First-principles data

An isolated Ta solute atom in aluminium was studied in r2SCAN meta-GGA (remark: it replaces Al), where its solution energy relative to the elemental solute equals -0.75 eV, its solution energy at the solubility limit equals 0.73 eV, its solute-induced volume change equals 1.6 Å³ per solute atom and its binding energy E_b of the most strongly bound adjacent solute–vacancy pair equals -0.33 eV.

Within r2SCAN meta-GGA, an isolated Ta solute atom in δ-AuSn (remark: it replaces Au; with a chemical potential of -0.21 eV for the replaced atom) is found to have a solution energy relative to the elemental solute of 1.17 eV.

Within r2SCAN meta-GGA, an isolated As solute atom in hexagonal WRu3 intermetallic in P-6m2, no. 187 (remark: it replaces W; with a chemical potential of 0.0 eV for the replaced atom) is found to have a solution energy relative to the elemental solute of 0.02 eV.

Within r2SCAN meta-GGA, an isolated Ge solute atom in orthorhombic ruthenium iridium oxide Ru7IrO16 in Immm, no. 71 (remark: it replaces Ru; with a chemical potential of -1.38 eV for the replaced atom) is found to have a solution energy relative to the elemental solute of -2.94 eV.

Within r2SCAN meta-GGA, an isolated Cu solute atom in half-Heusler NiSbZn (remark: it replaces Ni; with a chemical potential of -0.53 eV for the replaced atom) is found to have a solution energy relative to the elemental solute of -0.01 eV.

Within r2SCAN meta-GGA, a dilute substitutional barium impurity at the yttrium site in AlB2-type yttrium diboride (remark: with a chemical potential of -0.08 eV for the replaced atom) is found to have a solution energy relative to the elemental solute of 4.86 eV.